When AlNi [P6_3/mmc] is calculated with MS2, the unit cell volume is 54.66 Å³ and the number of atoms in the cell is 4.

When InAlCu2Se4 [I-4] is calculated with SG4, the unit cell volume is 361.5 Å³ and the number of formula units Z is 2.

When ZnCdO2 [P3m1] is calculated with PBE, the unit-cell volume is 57.99 Å³, the number of formula units Z is 1 and the volume per atom is 14.50 Å³.

We ran r2SCANh on Ta3Li3OS2F12 [P4/n] and found that its unit cell volume (Z = 2) is 662.8 Å³.

When TiRh3 [Pm-3m] is calculated with HSE06, the cell volume is 54.99 Å³ and the number of formula units Z is 1.

When IrCoSi2 [Pmc21] is calculated with PET-OMat-S (machine-learned potential), the cell volume V (8 atoms) is 103.7 Å³.

We ran r2SCAN on Fe6Ge2Si [P-62m] and found that its conventional cell volume is 109.4 Å³ and its number of atoms in the cell is 9.

When corundum-type Nb2Mg4O9 is calculated with PBEsol, the conventional cell volume (Z = 2) is 322.5 Å³.

When Nb2MgO2F8 [C2/m] is calculated with SevenNet-l3i5+D3(BJ) (machine-learned potential), the unit cell volume (26 atoms) is 418.9 Å³ and the volume per atom is 16.11 Å³.

When Y2Se3 [Immm] is calculated with r2SCAN+rVV10, the unit cell volume is 289.1 Å³ and the number of atoms in the cell is 10.

We ran PBEsol on Ti3MoSi4 [Pmmm] and found that its unit cell volume is 113.3 Å³, its number of atoms in the cell is 8 and its volume per atom is 14.17 Å³.

We ran r2SCAN on CuMg11Sr [C2/m] and found that its unit-cell volume is 608.1 Å³ and its number of atoms in the cell is 26.

We ran MACE-MPA-0 (machine-learned potential) on Y3ZnC [Pm-3m] and found that its cell volume (Z = 1) is 115.8 Å³.

When Hf2ScKO6 [Amm2] is calculated with MACE-MPA-0 (machine-learned potential), the cell volume V is 281.3 Å³ and the number of atoms in the cell is 20.

When calcite-type InBO3 is calculated with r2SCAN, the conventional cell volume (hexagonal axes) is 314.7 Å³, the number of formula units Z is 6 and the volume per atom is 10.49 Å³.

When BaY3O2F9 [P-6m2] is calculated with r2SCAN+rVV10, the volume of the unit cell is 234.3 Å³ and the number of atoms in the cell is 15.